1. CInTaTi (P6̄m2, #187): r²SCAN nearest-neighbour Ti–C distance 2.11 Å, nearest-neighbour Ta–C distance 2.19 Å, nearest-neighbour Ti–In distance 3.01 Å, nearest-neighbour Ta–In distance 3.02 Å
2. tetragonal V₈N(100) grown on rhombohedral Ba₂NF(101̄4): r2SCAN+rVV10 smallest cross-interface atomic separation 1.79 Å, interface dipole Δ 3.84 eV
3. YPd6Sb (P4/mmm), -2.4% uniaxial strain along [001]: r²SCAN unit cell dimension a 5.766 Å, lattice constant c 3.999 Å, theoretical density 10.61 g/cm³, avg. NN distance r_NN 2.845 Å, minimum distance from Y to its nearest neighbors 2.876 Å, longest Y–neighbour distance in the first coordination sphere 2.883 Å
4. F₂SSr₂ (P3̄m1, #164): r²SCAN shear modulus μ 34.5 GPa, Young's modulus 87.3 GPa, Poisson's coefficient ν 0.26, theoretical density 3.94 g/cm³, bulk modulus under hydrostatic loading 61.4 GPa, universal anisotropy index (5G_V/G_R + K_V/K_R − 6) 0.10
5. Ni2RhPt3 (P4/mmm): r²SCAN optical absorption per unit volume of a small spherical particle in water between 400 and 700 nm 12 μm²/μm³, optical absorption per unit volume of a small spherical particle in water between 700 and 1350 nm 2.7 μm²/μm³
6. BaO₃V (P1, #1), neutral O vacancy, site 1a at 0.2 0.19 0.19, O-rich: r2SCAN+U formation energy 3.37 eV
7. Y5Pt2O12 (C2/m), (11-2) surface: r²SCAN WF 5.38 eV
8. Fr2GeS3 (C2/m): r2SCAN+rVV10 electron effective mass at 14° from [101] 1.0 m_e, electron effective mass at 8° from [101̄] 2.7 m_e, electron mass parallel to the b-axis 3.2 m_e
9. As₃CsHf₂Te₆Zr₄ (C2/m, #12): r²SCAN E_form -1.22 eV per atom
10. F₆KOs (R3̄, #148): HSE06 theoretical energy gap 3.81 eV
11. BaCl₆CsTm (P3̄1c, #163): r2SCAN+rVV10 shifted to the HSE06 gap long-wavelength limit of the optical refractive index n_∞ 1.61, ε_∞ 2.60, real part of the complex refractive index at 589 nm 1.63, long-wavelength birefringence 0.022, birefringence (λ = 589 nm) 0.024, Abbe number (ν_d) 44
12. LaNNiSi (P4/nmm, #129), (100) surface, 7.6 Å film: LDA (remark: doubtful: it includes the strain energy of another functional's geometry) E_surf 1.79 J/m2